First-principles data

Crystal & Space group & Case & Theory & Electronic specific heat coefficient [mJ/(mol K²)] \\
\hline
NbIrAgAl & P4$_{2}$/mmc & - & PBEsol+DMFT & 5.656 \\
WRuAg$_{2}$ & Cmcm & on the lattice of WRuIr2 & PBEsol+DMFT & 7.288 \\
TiGaAl & I41/amd & (001) surface, 6.0 Å film & PBEsol+DMFT & 4.059 \\
Ta$_{4}$NbFe & C2/m & - & PBEsol+DMFT & 13.086 \\